First-principles data

[r²SCAN] HfV8W3 (space group No. 156): energy above hull = 23 meV/atom, cohesive energy = 5.68 eV/atom, states at Fermi level = 0.52 per eV per atom, unenhanced Sommerfeld coefficient = 14.8 mJ/(mol K²), density = 10.83 g/cm³, formation energy with spin-orbit coupling = -0.038 eV/atom
[r2SCAN+U] CoFeO6Sr2 (space group No. 65): energy above hull = 39 meV/atom, states at Fermi level = 0.15 per eV per atom, unenhanced Sommerfeld coefficient = 3.6 mJ/(mol K²), density = 5.63 g/cm³
[r²SCAN] purple plague (Al2Au): energy above hull = 0.0 meV/atom, cohesive energy = 4.02 eV/atom, states at Fermi level = 0.29 per eV per atom, unenhanced Sommerfeld coefficient = 2.07 mJ/(mol K²), density = 7.68 g/cm³, formation energy with spin-orbit coupling = -0.531 eV/atom; vs expt.: Sommerfeld coefficient = 3.03 mJ/(mol K²) (CaF2 type, low-temperature calorimetry), density = 7.71 g/cm³ (fcc, X-ray density from lattice constant), formation enthalpy = -30.2 kcal/mol, or -0.437 eV/atom (298 K)
[r2SCAN+rVV10] AuGeTe (space group No. 31): energy above hull = 38 meV/atom, cohesive energy = 3.48 eV/atom, states at Fermi level = 0.31 per eV per atom, unenhanced Sommerfeld coefficient = 2.22 mJ/(mol K²), density = 8.60 g/cm³, formation energy with spin-orbit coupling = -0.023 eV/atom
[r²SCAN] Mn3NiAs2 (space group Pmc21): energy above hull = 21 meV/atom, cohesive energy = 3.74 eV/atom, states at Fermi level = 0.23 per eV per atom, unenhanced Sommerfeld coefficient = 3.24 mJ/(mol K²), density = 6.94 g/cm³
[r²SCAN] Cr12Fe3S20 (space group No. 2): energy above hull = 19 meV/atom, cohesive energy = 4.23 eV/atom, states at Fermi level = 0.21 per eV per atom, unenhanced Sommerfeld coefficient = 17.1 mJ/(mol K²), density = 4.01 g/cm³
[r²SCAN] AlC2Mn4Sn (space group No. 187): energy above hull = 105 meV/atom, cohesive energy = 4.41 eV/atom, states at Fermi level = 0.51 per eV per atom, unenhanced Sommerfeld coefficient = 9.60 mJ/(mol K²), density = 6.53 g/cm³, formation energy with spin-orbit coupling = -0.036 eV/atom
[PET-OMAD-S (machine-learned potential)] Pd2AlIn3 (space group Pn-3m): mean linear thermal expansion coefficient at 300 K = 14.35 10⁻⁶/K, mean Grüneisen parameter at 300 K = 2.029, heat capacity at constant pressure at 300 K = 147.90 J/(mol K), entropy at 298.15 K = 236.70 J/(mol K)
[r2SCAN+rVV10] amorphous Si0.51Sr0.34Al0.15O1.58 (remark: a learned potential made the glass): vibrational entropy at 300 K = 2.16 k_B per atom, zero-point energy = 87.1 meV/atom
[r2SCAN+rVV10] amorphous Ge30Te57Se13 (remark: a learned potential made the glass): vibrational entropy at 300 K = 5.56 k_B per atom, zero-point energy = 21.4 meV/atom
[r2SCAN+rVV10] CrSe3Sn (space group No. 11): isochoric heat capacity (50 K) = 42.5 J/(mol K), isochoric heat capacity (100 K) = 85.5 J/(mol K), isochoric heat capacity (200 K) = 112.0 J/(mol K), isochoric heat capacity (298 K) = 118.5 J/(mol K), isochoric heat capacity (600 K) = 123.0 J/(mol K), isochoric heat capacity (1000 K) = 124.0 J/(mol K)
[r2SCAN+rVV10] Hf2S6Ti (space group No. 12): vibrational entropy (50 K) = 28.8 J/(mol K), vibrational entropy (100 K) = 81.0 J/(mol K), vibrational entropy (200 K) = 181.8 J/(mol K), vibrational entropy (298 K) = 258.3 J/(mol K), vibrational entropy (600 K) = 406.8 J/(mol K), vibrational entropy (1000 K) = 519.3 J/(mol K)
[r2SCAN, quasi-harmonic to first order, at constant pressure, with the electrons' part, if any] Mo3Si4 (space group No. 139): heat capacity at constant pressure at 300 K by r2SCAN = 152.6 J/(mol K)
[r²SCAN] Sr5Mg19Si12 (space group P-62m): energy above hull = 0.0 meV/atom, cohesive energy = 3.03 eV/atom, states at Fermi level = 0.06 per eV per atom, unenhanced Sommerfeld coefficient = 4.7 mJ/(mol K²), density = 2.57 g/cm³
[r²SCAN] quartz (O2Si) (space group No. 154): vibrational entropy (50 K) = 2.7 J/(mol K), vibrational entropy (100 K) = 9.9 J/(mol K), vibrational entropy (200 K) = 26.1 J/(mol K), vibrational entropy (298 K) = 41.4 J/(mol K), vibrational entropy (600 K) = 78.9 J/(mol K), vibrational entropy (1000 K) = 112.8 J/(mol K); vs expt.: standard entropy = 41.84 J/(mol K) (alpha quartz)
[r²SCAN] YMg2Ag2 (space group P-3m1): energy above hull = 93 meV/atom, cohesive energy = 2.82 eV/atom, states at Fermi level = 0.54 per eV per atom, unenhanced Sommerfeld coefficient = 6.35 mJ/(mol K²), density = 5.06 g/cm³